| Crystal | Symmetry | Method | Result |
|---|---|---|---|
| copper indium telluride (CuInTe2) | Pmn2_1 | r²SCAN+rVV10 | sunlight absorbed by an opaque piece 64 %; daylight through a 10 nm film 51 %; width of hyperbolic range 0.00 eV; mean interband ε2 from 800 to 2500 nm 6.6 |
| AgGeSc | P-62m | r²SCAN | sunlight absorbed by an opaque piece 49 %; daylight through a 10 nm film 21 %; width of hyperbolic range 0.00 eV; mean interband ε2 from 800 to 2500 nm 23 |
| Ca2P | I4/mmm | r²SCAN+rVV10 | sunlight absorbed by an opaque piece 72 %; daylight through a 10 nm film 66 %; width of hyperbolic range 0.00 eV; mean interband ε2 from 800 to 2500 nm 2.9 |
| CaO12Pd3V4 | R-3 | r²SCAN+U | sunlight absorbed by an opaque piece 69 %; daylight through a 10 nm film 58 %; mean interband ε2 from 800 to 2500 nm 9.3 |
| Ga2Se4Yb | Cccm | r²SCAN+rVV10 | sunlight absorbed by an opaque piece 77 %; daylight through a 10 nm film 78 %; width of hyperbolic range 0.00 eV; mean interband ε2 from 800 to 2500 nm 2.8 |
| Bi2Eu2OSr2 | I4/mmm | r²SCAN+rVV10 | sunlight absorbed by an opaque piece 69 %; daylight through a 10 nm film 50 %; width of hyperbolic range 0.00 eV; mean interband ε2 from 800 to 2500 nm 4.8 |
| CaZrSe3 | P63/mmc | r²SCAN+rVV10 | sunlight absorbed by an opaque piece 68 %; daylight through a 10 nm film 43 %; width of hyperbolic range 0.00 eV; mean interband ε2 from 800 to 2500 nm 7.2 |
| C4RuSr3 | C2/m | r²SCAN | sunlight absorbed by an opaque piece 61 %; width of hyperbolic range 0.00 eV; mean interband ε2 from 800 to 2500 nm 10 |
| HfMoAs4 | Cm | r²SCAN | sunlight absorbed by an opaque piece 50 %; daylight through a 10 nm film 19 %; width of hyperbolic range 0.00 eV; mean interband ε2 from 800 to 2500 nm 17 |
| Ca5Sn3 | I4/mcm | r²SCAN | sunlight absorbed by an opaque piece 53 %; daylight through a 10 nm film 18 %; width of hyperbolic range 0.00 eV; mean interband ε2 from 800 to 2500 nm 7.3 |